First-principles data

ZnAl₂GeN₄ [I4̄2m, no. 121]; r2SCAN+rVV10, quasi-harmonic to first order; r²SCAN linear thermal expansion coefficient αc at 300 K 3.1 ppm/K